DFT results

r2SCAN+U gives Co2K6O5 (P42/mnm) a me* in the ab plane of 0.64 m_e and an electron effective mass along c of 0.61 m_e.
r2SCAN+rVV10 gives C13H18O6 (C2) an electron effective mass along c of 4.4 m_e.
r2SCAN meta-GGA predicts that palmierite-type strontium phosphate has a me* in the ab plane of 0.46 m_e and an electron effective mass along c of 0.54 m_e.
r2SCAN+rVV10 predicts that CaSrRb2Cl6 (P21/c) has an effective electron mass in the b direction of 0.42 m_e and an effective mass of electrons in the plane perpendicular to that direction of 0.43 m_e.
r2SCAN meta-GGA predicts that BaLaCuO4 (I4mm) has a me* in the ab plane of 3.1 m_e and an electron effective mass along c of 3.0 m_e.
r2SCAN+rVV10 gives ZnCs2GeTe4 (I-42m) a me* in the ab plane of 0.39 m_e and an electron effective mass along c of 0.60 m_e.
r2SCAN+U gives W2AlCoO8 (P-1) an effective electron mass at 15° to the b* axis of 5.0 m_e and an electron effective mass at 16° from the a axis of 19 m_e.
r2SCAN+U gives Rb2MnZr3O8 (R3m) a me* in the ab plane of 1.5 m_e and an electron effective mass along c of 14 m_e.
r2SCAN meta-GGA gives In2C3N6 (R-3c) a me* in the ab plane of 1.4 m_e and an electron effective mass along c of 0.45 m_e.
r2SCAN meta-GGA gives Nb3O7F (Cm) an electron m* at 4° relative to the a–b plane normal of 0.52 m_e, an electron effective mass at 4° from the a axis of 1.6 m_e and an effective electron mass in the b direction of 3.6 m_e.
r2SCAN meta-GGA gives tsumgallite (gallium oxyhydroxide) an effective electron mass in the b direction of 0.30 m_e, an electron effective mass along a of 0.31 m_e and an electron effective mass along c of 0.35 m_e.
r2SCAN meta-GGA predicts that NbLi8O6 (P-1) has an electron effective mass along a of 2.6 m_e and an electron m* at 10° relative to the a–b plane normal of 37 m_e.